Simulation summary

We ran r2SCAN's bands with HSE06's correction to the gap (without spin-orbit coupling) on FeB₂ [No. 62] (temperature: 900, doping: 20) and found that its calculated band gap of the bands used, negative for an overlap is 1.18 eV.